Calculated properties

Compound  Symmetry  System  Theory  Remark  Result
SiSn (Sn fraction 0.03125)/SiGe (Ge fraction 0.34375) heterojunction, coherently strained to (110)-oriented Si0.5Ge0.5  -  -  HSE06 + spin-orbit coupling  -  barrier height for electrons going from the first layer to the second layer 0.173 eV; barrier height for holes going from the first layer to the second layer -0.134 eV; calculated band gap of the first layer 0.963 eV; calculated band gap of the second layer 1.00 eV
BaCaFeN2  C2/m  at 300 K  r2SCAN meta-GGA  -  κ_ph ∥ a 7.5 W/(m·K); lattice contribution to the b-axis thermal conductivity 6.3 W/(m·K); c-axis phonon thermal conductivity k_ph 5.7 W/(m·K)
Mn-Pd-Pt compound MnPd3Pt3  R-3, #148  -  r2SCAN meta-GGA  -  density of states at the Fermi level with spin-orbit coupling 1.08 per eV per atom
Ba2Sc2O5 (barium scandium oxide)  Ima2, #46  (110) face, on: cation  r2SCAN meta-GGA  with the H2O split  E_ads (H2O, metal/metalloid ion site) -2.54 eV
Zr5N2 (zirconium nitride)  C2/c, #15  -  r2SCAN meta-GGA  the crystal is unstable  −ΔE for reaction with Mg(s) 0.16 eV per Mg atom
F-43m CdS(110) on R-3m RbTmO2(0001)  -  -  r²SCAN+rVV10  -  work of separation W_sep 0.29 J m⁻²; smallest cross-interface atomic separation 3.44 Å; dipole potential step across the interface 2.89 eV
Rb2PbZrSe4  P2/m  -  r²SCAN+rVV10  -  mean Rb Bader volume 28.4 Å³; mean Pb Bader volume 25.2 Å³; mean Zr Bader volume 14.3 Å³; mean Se Bader volume 36.1 Å³
tetragonal SrNb4O6(001)/L12 VIr3(100) stack  -  -  r²SCAN+rVV10  -  work of separation W_sep 2.18 J m⁻²; smallest cross-interface atomic separation 2.12 Å; work function of the film minus that of the substrate -2.06 eV
WMoSSe3  P2_1/m, #11  neutral point defect W_Mo, 24-atom cell  r²SCAN+D3(BJ)  -  mean outward NN displacement Δr around the defect -0.001 Å; largest displacement of a host atom 0.008 Å
B2 ScIr  Pm-3m, #221  -  r²SCAN + spin-orbit coupling  The undoped crystal's own electrons and holes change the coefficient by 10 μV/K or more up to 10²⁰ per cm³ at 300 K, up to 10²¹ at 600 K and up to 10²¹ at 900 K, and the second set's often at heavier doping and lower temperature too. Those values, of which some even have their sign reversed, hang on the overlap, and on giving electrons and holes the same relaxation time. HSE06 gives these bands no gap  intrinsic conductivity normalised by the relaxation time τ at 300 K 170 ×10¹⁸ per Ω m s; intrinsic conductivity normalised by the relaxation time τ at 600 K 180 ×10¹⁸ per Ω m s; intrinsic conductivity normalised by the relaxation time τ at 900 K 210 ×10¹⁸ per Ω m s
KLaS2 (potassium lanthanum sulfide)  R-3m, #166  electron self-trapping  r²SCAN+rVV10  no self-trapped carrier was found  polaron stabilization energy 0.00 eV
Sc-Fe-Cu compound Sc2FeCu  P4/mmm, #123  -  r²SCAN + spin-orbit coupling  -  magnetocrystalline anisotropy constant -0.98 MJ/m³; magnetocrystalline anisotropy energy -0.41 meV per magnetic atom; magnetic polarization J (spin only) 0.23 T